Compound & Space group & Method & Reflectivity at 450 nm [%] & Reflectivity at 550 nm [%] & Reflectivity at 633 nm [%] & Reflectivity at 650 nm [%] \\
\hline
Y3Cu4In7 & C2/m & DFT-r2SCAN & 51 & 54 & 59 & 60 \\